DFT results

At the r2SCAN0 level, NO28Si7Y8 (Cm) (remark: the magnetic order is undecided) shows a net moment per formula unit of 1.00 μB.
According to DFT-r2SCAN, HfN2Ta (P63/mmc) has a net moment per formula unit of 0.00 μB.